Computed values

trigonal Cl6CrTlV (space group P-31c)
functional: r2SCAN+U+rVV10
hole effective mass in the ab plane: 13 mₑ
m*_h,∥c: 3.5 mₑ

TmAgSe2 (space group P212121)
functional: r2SCAN
b-axis hole effective mass: 0.46 mₑ
m*_h,∥c: 0.60 mₑ
m_h* along a: 0.92 mₑ

tetragonal FHg (space group I4/mmm)
functional: r2SCAN+rVV10
hole effective mass in the ab plane: 2.0 mₑ
m*_h,∥c: 45 mₑ

orthorhombic AuNpRbSe3 (space group Cmcm)
functional: r2SCAN+rVV10
m_h* along a: 0.49 mₑ
m*_h,∥c: 1.5 mₑ
b-axis hole effective mass: 44 mₑ

hexagonal ordered W0.75Mo0.25Te0.5Se1.5 (space group P-6m2)
functional: r2SCAN+rVV10
hole effective mass in the ab plane: 0.60 mₑ

InSb2S4Cl (space group C2/m)
functional: r2SCAN+rVV10
b-axis hole effective mass: 0.94 mₑ
hole effective mass perpendicular to the bc plane: 0.99 mₑ
m*_h,∥c: 4.6 mₑ

BaCa6V4O17 (space group R-3m)
functional: r2SCAN
hole effective mass in the ab plane: 45 mₑ

monoclinic InNaO7P2 (space group C2)
functional: r2SCAN
effective hole mass along a direction tilted 10° from the normal to the a–b plane: 1.9 mₑ
b-axis hole effective mass: 4.6 mₑ
hole effective mass m_h* at 10° from [100]: 12 mₑ

orthorhombic La2OS2 (space group Cmc21)
functional: r2SCAN
m*_h,∥c: 1.1 mₑ
b-axis hole effective mass: 5.4 mₑ
m_h* along a: 6.1 mₑ

Na2ZnSnO4 (space group P2/m)
functional: r2SCAN
b-axis hole effective mass: 0.80 mₑ
hole effective mass m_h* at 9° from [100]: 20 mₑ

monoclinic AsNaSe3 (space group P21)
functional: r2SCAN+rVV10
hole effective mass m_h* at 16° from the (100) normal: 0.76 mₑ
hole effective mass m_h* at 16° from [001]: 3.0 mₑ
b-axis hole effective mass: 5.3 mₑ

hexagonal BBa3O7P (space group P63mc)
functional: r2SCAN
hole effective mass in the ab plane: 1.5 mₑ

trigonal LiMgNaSe2 (space group P3m1)
functional: r2SCAN
hole effective mass in the ab plane: 1.1 mₑ
m*_h,∥c: 13 mₑ

chalcopyrite N2SnZn
functional: r2SCAN
hole effective mass in the ab plane: 0.99 mₑ
m*_h,∥c: 0.99 mₑ

monoclinic C6H4LiNO3 (space group C2/c)
functional: r2SCAN+rVV10
hole effective mass m_h* at 16° from [100]: 9.4 mₑ
b-axis hole effective mass: 38 mₑ
effective hole mass along a direction tilted 16° from the normal to the a–b plane: 46 mₑ

orthorhombic ordered KMg0.5Zn0.5P (space group Ibam)
functional: r2SCAN
m*_h,∥c: 0.47 mₑ
m_h* along a: 0.51 mₑ
b-axis hole effective mass: 15 mₑ

tetragonal ordered In0.5Ga0.25Al0.25S (space group I-4)
functional: r2SCAN+rVV10
hole effective mass in the ab plane: 0.67 mₑ
m*_h,∥c: 0.41 mₑ

tetragonal CsN3
functional: r2SCAN
hole effective mass in the ab plane: 3.6 mₑ
m*_h,∥c: 10 mₑ

triclinic C14H14Cl4O (space group P-1)
functional: r2SCAN+rVV10
hole effective mass m_h* at 4° from [001]: 5.1 mₑ
hole effective mass m_h* at 3° from the (100) normal: 27 mₑ

monoclinic AuBr8Fe2 (space group C2/m)
functional: r2SCAN+U+rVV10
b-axis hole effective mass: 3.0 mₑ
hole effective mass along [10−1]: 9.6 mₑ
effective hole mass along a direction tilted 23° from the normal to the a–b plane: 32 mₑ

orthorhombic FeO4Ta (space group Cmmm)
functional: r2SCAN+U
m*_h,∥c: 1.9 mₑ
m_h* along a: 2.3 mₑ
b-axis hole effective mass: 23 mₑ

orthorhombic InMg2N4Sb (space group Pmn21)
functional: r2SCAN
m*_h,∥c: 0.82 mₑ
m_h* along a: 2.5 mₑ
b-axis hole effective mass: 3.0 mₑ

tetragonal CsMgP (space group P4/nmm)
functional: r2SCAN+rVV10
hole effective mass in the ab plane: 0.72 mₑ
m*_h,∥c: 10 mₑ

GaAlVF6 (space group P312)
functional: r2SCAN+U
hole effective mass in the ab plane: 26 mₑ
m*_h,∥c: 49 mₑ

rhombohedral F6LiRu (space group R-3)
functional: r2SCAN
hole effective mass in the ab plane: 7.0 mₑ
m*_h,∥c: 6.0 mₑ

monoclinic MnSe4V2 (space group C2/m)
functional: r2SCAN
b-axis hole effective mass: 1.4 mₑ
hole effective mass along [10−1]: 2.8 mₑ
effective hole mass along a direction tilted 20° from the normal to the a–b plane: 5.3 mₑ

NaInThBr6 (space group P-31c)
functional: r2SCAN+rVV10
hole effective mass in the ab plane: 0.90 mₑ
m*_h,∥c: 0.65 mₑ

monoclinic C8H10Br2 (space group C2/c)
functional: r2SCAN+rVV10
b-axis hole effective mass: 2.1 mₑ
hole effective mass m_h* at 7° from [001]: 12 mₑ
hole effective mass m_h* at 7° from the (100) normal: 17 mₑ

Ba6RhN2Br3 (space group C2/m)
functional: r2SCAN+rVV10
hole eff. mass (7° from [10−1]): 1.4 mₑ
hole effective mass along [101]: 3.4 mₑ
b-axis hole effective mass: 6.3 mₑ

Ca3Mg2Cu2Sb4 (space group P-3m1)
functional: r2SCAN+rVV10
hole effective mass in the ab plane: 0.15 mₑ
m*_h,∥c: 2.4 mₑ

Ag4Cl3F (space group Pmmn)
functional: r2SCAN
m_h* along a: 0.51 mₑ
m*_h,∥c: 3.1 mₑ
b-axis hole effective mass: 9.6 mₑ

rhombohedral Cl6InLi2Na (space group R3)
functional: r2SCAN
hole effective mass in the ab plane: 7.6 mₑ
m*_h,∥c: 6.8 mₑ